DFT results

With r2SCAN+rVV10, we obtain for Fm-3m LiF (100) deposited on R-3m MgCN2 (11-20) a work of interfacial separation of 0.547 J m-2, a closest atomic contact across the interface of 2.04 angstrom and an interface dipole of -0.841 eV.